r²SCAN run on GaPO4 (space group Cc) finished: electron DOS mass mde = 0.50 m_0, effective density of states in the conduction band at 300 K = 9e+18 cm^-3, energy distance from the lowest conduction band to the next = 2.61 eV, effective hole mass = 8.7 m_0, density-of-states mass md* for holes = 18 m_0, Nv at 300 K = 1.9e+21 cm^-3
r2SCAN+rVV10 run on MoFeTe2 (space group P3m1) finished: elastic shear modulus = 23.2 GPa, modulus of elasticity in tension = 59.0 GPa, Poisson's ratio ν = 0.27, crystal density = 7.28 g/cm^3, incompressibility K = 33.8 GPa, elastic anisotropy index Aᵁ = 4.0